Calculated properties

Task: estimate the HSE06 result for arsenic at the tin position in amorphous tin-oxygen (33.3 at.% Sn and 66.7 at.% O) (remark: this method failed its lab check; a learned potential made the glass; often metastable).
Answer: standard deviation over sites of the transition level above valence band (+1/0) 0.21 eV, standard deviation over sites of the transition level above valence band (0/-1) 0.38 eV and standard deviation over sites of the transition level above valence band (+1/-1) 0.17 eV